Simulation summary

According to r2SCAN meta-GGA, Be₄Cu (space group I4/m) has a unit-cell volume of 85.50 Å³ and a number of atoms in the cell of 10.
At the DFT (PBE) level, TiCrK₂N₄ (space group I4̄) shows a unit-cell volume of 266.1 Å³ and a number of atoms in the cell of 16.
According to DFT (PBEsol), MgMnTe2 (space group P3m1) has a unit-cell volume (Z = 3) of 383.7 Å³.
According to MACE-MPA-0 (machine-learned potential), IrCu₂ (space group Cmcm) has a unit-cell volume of 155.0 Å³ and a number of atoms in the cell of 12.
At the r²SCAN+rVV10 level, BiAu₂Ca₃ (space group P3̄m1) shows a unit-cell volume of 308.6 Å³, a number of formula units Z of 2 and a volume per atom of 25.72 Å³.
According to PET-OMat-S (machine-learned potential), GeSiCSn (space group P3m1) has a unit-cell volume of 75.96 Å³, a number of formula units Z of 1 and a volume per atom of 18.99 Å³.
At the HSE06 hybrid DFT level, ordered Hf₀.₅ZrTi₀.₅N (space group Amm2) shows a unit-cell volume (12 atoms) of 178.0 Å³.
At the DFT (PBEsol) level, AlGaSe₃ (space group Cc) shows a unit-cell volume (Z = 4) of 490.8 Å³ and a volume per atom of 24.54 Å³.
At the r2SCAN meta-GGA level, La₃SrSi₄ (space group Amm2) shows a unit-cell volume of 421.9 Å³, a number of atoms in the cell of 16 and a volume per atom of 26.37 Å³.
According to DFT (PBEsol), Ga6TeSSe (space group Cm) has a unit-cell volume of 377.0 Å³ and a number of atoms in the cell of 18.
At the PET-OMAD-S (machine-learned potential) level, delta-gallium sesquioxide shows a unit-cell volume (Z = 16) of 802.6 Å³.
According to r2SCAN meta-GGA, HgSbSe₂I (space group C2/m) has a unit-cell volume of 624.3 Å³, a number of formula units Z of 4 and a volume per atom of 31.21 Å³.
At the DFT (PBEsol) level, RhFeNd₂O₆ (space group P4/mmm) shows a unit-cell volume (Z = 1) of 113.9 Å³.
At the r2SCAN meta-GGA level, Pt₆Ge₂Si (space group P6̄) shows a unit-cell volume of 136.8 Å³ and a number of atoms in the cell of 9.
According to r2SCAN meta-GGA, FeSi (iron monosilicide) (space group Pnma) has a unit-cell volume (8 atoms) of 96.24 Å³ and a volume per atom of 12.03 Å³.
According to r²SCAN+rVV10, Cd₃CaRb₄Br₁₂ (space group Im3̄m) has a unit-cell volume (Z = 2) of 1332 Å³ and a volume per atom of 33.30 Å³.